AgSbSn (Amm2) | hybrid DFT (HSE06) (remark: doubtful: it includes the strain energy of another functional's geometry) | formation energy 0.13 eV/atom
Sr3Mn2HfO9 (P-3m1) | r2SCAN+U | formation energy -2.93 eV/atom
Sr3MoO6 (P21/c) | DFT (r2SCAN) | formation energy -2.87 eV/atom
Hf2PdZn (P4/mmm) | DFT (r2SCAN) | formation energy -0.40 eV/atom
ScFe3Rh4 (Im-3m) | DFT (r2SCAN) | formation energy -0.42 eV/atom
CrBe2 (P63/mmc) | DFT (r2SCAN) | formation energy -0.27 eV/atom
KAu2P2 (I4/mmm) | DFT (r2SCAN) | formation energy -0.19 eV/atom
ScMnRhPt (F-43m) | DFT (PBEsol) | formation energy -0.65 eV/atom